Simulation summary

Compound	Symmetry	Functional	Remark	Result
hexagonal sodium platinum selenide NaPt2Se3	P63mc, No. 186	HSE	-	total spin moment 0.00 μB per formula unit
trigonal IrCo2 intermetallic	P-3m1, No. 164	GGA-PBE	not the ground state	net moment 3.39 μB/formula unit
rhombohedral Cr2(SO4)3	R-3, No. 148	revTPSS	in its own antiferromagnetic order	net magnetic moment 0.00 μB per formula unit
Gd3Pt2AuIn3	P-62m	HSEsol	another spin order may be lower	magnetic moment 21.49 μB per formula unit
VO	P63/mmc	r²SCAN	-	total spin moment per formula unit 0.00 μB
hexagonal strontium thorium silicide SrTh3Si8	P6/mmm, No. 191	r²SCAN	-	magnetic moment 0.00 μB per formula unit
Lu6WO12	R-3	r²SCAN	-	magnetic moment per formula unit 0.00 μB
orthorhombic silver chromium gallium oxide AgCr2Ga3O8	Pmna, No. 53	PBE+U	another spin order may be lower	net moment 6.01 μB/formula unit